Calculations on ZrVS2Se2 in P-6m2 with PBEsol+DMFT yield a maximum long-time d-shell magnetic moment in the paramagnetic phase of 0.704 Bohr magnetons, a largest instantaneous d-shell magnetic moment of 1.882 Bohr magnetons and a mass enhancement m*/m of 1.711.

Calculations on TiSnO in P3m1 with PBEsol+DMFT yield a maximum long-time d-shell magnetic moment in the paramagnetic phase of 0.151 Bohr magnetons, a largest instantaneous d-shell magnetic moment of 1.413 Bohr magnetons and a mass enhancement m*/m of 1.239.

With PBEsol+DMFT, we obtain for V2GaC in R-3m a maximum long-time d-shell magnetic moment in the paramagnetic phase of 0.157 Bohr magnetons, a largest instantaneous d-shell magnetic moment of 1.801 Bohr magnetons and a mass enhancement m*/m of 1.226.

With PBEsol+DMFT, we obtain for WV3S2Se6 in P3m1 (on the lattice of WMo3S2Se6) a maximum long-time d-shell magnetic moment in the paramagnetic phase of 0.566 Bohr magnetons, a largest instantaneous d-shell magnetic moment of 1.863 Bohr magnetons and a mass enhancement m*/m of 1.561.

Calculations on BaSr3Co2Pd2N2 in Fmmm (+0.5% biaxial strain in the (010) plane) with PBEsol+DMFT yield a maximum long-time d-shell magnetic moment in the paramagnetic phase of 1.629 Bohr magnetons and a largest instantaneous d-shell magnetic moment of 1.987 Bohr magnetons.

Calculations on ZrMoZn4 in F-43m with PBEsol+DMFT yield a maximum long-time d-shell magnetic moment in the paramagnetic phase of 0.222 Bohr magnetons, a largest instantaneous d-shell magnetic moment of 1.797 Bohr magnetons and a mass enhancement m*/m of 1.127.

With PBEsol+DMFT, we obtain for VMo2CrO6 in R3 (at 2 GPa) a maximum long-time d-shell magnetic moment in the paramagnetic phase of 0.413 Bohr magnetons, a largest instantaneous d-shell magnetic moment of 1.852 Bohr magnetons and a mass enhancement m*/m of 1.463.

With PBEsol+DMFT, we obtain for Fe2P2O7 in C2/m (+0.5% uniaxial strain along [010]) a maximum long-time d-shell magnetic moment in the paramagnetic phase of 3.876 Bohr magnetons and a largest instantaneous d-shell magnetic moment of 3.893 Bohr magnetons.